Calculations on monoclinic Sn4Si3C [#6] with DFT (LDA) yield a volume of the unit cell (Z = 1) of 168.0 Å³. With r2SCAN+rVV10, we obtain for tetragonal CuCoCr2Te6 [#115] a unit cell volume (Z = 8) of 1958 Å³. Calculations on NaGaO2 [R-3m] with r2SCANh yield a unit-cell volume (hexagonal axes, Z = 3) of 121.2 Å³. With DFT-PBE, we obtain for trigonal ordered Ge0.875Si0.125 [#156] a unit cell volume (8 atoms) of 188.7 Å³ and a volume per atom of 23.59 Å³.